Computed values

According to CHGNet 0.3.0 (machine-learned potential), L12 TaCo3 has a conventional cell volume (4 atoms) of 48.34 Å³ and a volume per atom of 12.09 Å³. According to PET-OMat-S (machine-learned potential), HfTa2Si6 (hafnium tantalum silicide) (C222, orthorhombic) has a conventional cell volume (18 atoms) of 273.3 Å³. At the PBEsol level, zinc-blende GaAs (F-43m, cubic) shows a conventional cell volume (8 atoms) of 181.5 Å³. At the PBEsol level, P2O2S (P-3m1, trigonal) shows a conventional cell volume of 70.38 Å³ and a number of atoms in the cell of 5. At the r2SCAN level, AgAu2AsS4 (I-42m, tetragonal) shows a conventional cell volume (16 atoms) of 357.4 Å³. According to r2SCAN+U, MnCrBO4 (Pnma, orthorhombic) has a conventional cell volume of 272.2 Å³ and a number of atoms in the cell of 28. According to PET-OMat-S (machine-learned potential), In4GaP3Sb2 (R3m, rhombohedral) has a conventional cell volume (hexagonal axes) of 875.2 Å³, a number of formula units Z of 3 and a volume per atom of 29.17 Å³. According to r2SCAN+rVV10, C16H13BrO2 (P21) has a conventional cell volume (Z = 2) of 634.2 Å³. According to r2SCAN, KPtCd4As2 (potassium platinum cadmium arsenide) (R-3m, rhombohedral) has a conventional cell volume (hexagonal axes, Z = 3) of 611.8 Å³ and a volume per atom of 25.49 Å³. According to r2SCAN+rVV10, SnS (tin sulfide) (Pmn2_1, orthorhombic) has a conventional cell volume (4 atoms) of 106.4 Å³. At the r2SCAN level, LaY3B24 (Pmmm) shows a conventional cell volume of 276.9 Å³, a number of atoms in the cell of 28 and a volume per atom of 9.890 Å³. At the r2SCAN level, YPtSb (yttrium platinum antimonide) (P6_3mc, hexagonal) shows a conventional cell volume (Z = 2) of 134.8 Å³.